Calculated properties

When CsSrCO3F (No. 187) is calculated with DFT (PBEsol) (remark: without LO-TO splitting), the highest zone-center phonon frequency is 1433 cm⁻¹.

We ran r2SCAN+rVV10 on Ag2MnInSe4 (No. 82) (at T = 300 K) and found that its frequency below which heat is carried (50%) is 20 cm-1 and its frequency below which heat is carried (90%) is 76 cm-1.

When Sc4ZrRh (No. 12) is calculated with r2SCAN meta-GGA, the site moments (Zr) is -0.17 μB.

We ran r2SCAN+rVV10 on C7H4OCl2 (No. 4) and found that its bulk modulus is 13 GPa.